Computed values

Crystal	Symmetry	Theory	Remark	Result
PtSnSe₄	P2/m	r2SCAN+D3(BJ)	-	unit cell volume (Z = 1) 141.9 Å³; volume per atom 23.65 Å³
B19 PtV	-	r²SCAN	-	conventional cell volume 56.21 Å³; number of formula units Z 2
Lu6AsS4	Cmcm	PET-OMAD-S (machine-learned potential)	-	unit cell volume 875.6 Å³; number of atoms in the cell 44; volume per atom 19.90 Å³
AlCu₄Si	Amm2	r²SCAN	-	unit cell volume (12 atoms) 144.1 Å³
Li2GeS3	Cc	r²SCAN	-	volume of the conventional unit cell (24 atoms) 487.5 Å³
LiCN₄H₂O	P1̄	HSE06+D3	-	unit-cell volume 178.3 Å³; number of atoms in the cell 18
η-Sn₄Au	Ccce	HSE	-	volume of the conventional unit cell (20 atoms) 507.3 Å³
AgCs₅Cl₄	I4/mmm	PET-MAD-S 1.6 (machine-learned potential)	-	volume of the conventional unit cell 884.2 Å³; number of formula units Z 2
GaInPb₂Te₅	I4/mmm	r2SCAN+rVV10	-	unit cell volume 1312 Å³; number of atoms in the cell 36
AlIn₃Se₄	I4̄2m	PW91	-	cell volume V 452.0 Å³; number of formula units Z 2
In₃₁HgO₄₈	P1̄	r²SCAN	-	conventional cell volume (Z = 1) 1053 Å³
InAlN₂	R3m	r²SCAN	-	volume of the unit cell (hexagonal axes) 154.9 Å³; number of formula units Z 3
Ir₄Co₄RhTi₃	P2/m	HSE12s	doubtful: the cell isn't fully relaxed	unit cell volume 165.9 Å³; number of formula units Z 1
V₄Ag₁₁KO₁₆	Pbca	revPBE	-	volume of the unit cell (Z = 4) 2079 Å³; volume per atom 16.24 Å³
In₂ZnGeO₆	R3	r2SCAN+D3(BJ)	-	unit cell volume (hexagonal axes) 332.1 Å³; number of formula units Z 3
Zn₃AlRu₆Ta₂	I4mm	r²SCAN	-	volume of the unit cell (Z = 2) 340.2 Å³
Heusler AlPd₂Hf	Fm3̄m	r²SCAN	-	volume of the unit cell 259.5 Å³; number of formula units Z 4
In₃Ag₁₂Mg	P4/mmm	r²SCAN	-	volume of the conventional unit cell (16 atoms) 289.9 Å³; volume per atom 18.12 Å³
SnAg₂K₂S₄	Fddd	r2SCAN+rVV10	-	volume of the unit cell 1837 Å³; number of formula units Z 8
Zn₇Be₅P₈	P4̄m2	r²SCAN	-	unit-cell volume (Z = 4) 1290 Å³
ZnRh₂Mo	P4/mmm	HSE12+SOC	-	conventional cell volume 55.03 Å³; number of atoms in the cell 4
MgBaAsO₄F	C2/c	GGA-PBEsol	-	volume of the conventional unit cell 453.3 Å³; number of atoms in the cell 32; volume per atom 14.16 Å³
Ru₂LaP₂	I4/mmm	GGA-PBEsol	-	cell volume (10 atoms) 170.5 Å³
AlInCu₂S₂Se₂	C2	r²SCAN	-	unit cell volume 341.3 Å³; number of formula units Z 2; volume per atom 21.33 Å³